DFT results

| Crystal | Space group | Functional | Result |
|---|---|---|---|
| CuTi | Pmma | DFT (PBE) | volume of the unit cell (Z = 2) 58.04 Å³ |
| CSi6Sn | P3m1 | DFT (PBEsol) | cell volume (Z = 1) 151.9 Å³ |
| F6NiRu | P312 | MACE-MPA-0 (machine-learned potential) | unit-cell volume (8 atoms) 96.99 Å³; volume per atom 12.12 Å³ |
| AsMo3 | Pm-3n | r2SCAN meta-GGA | volume of the conventional unit cell (8 atoms) 120.3 Å³; volume per atom 15.04 Å³ |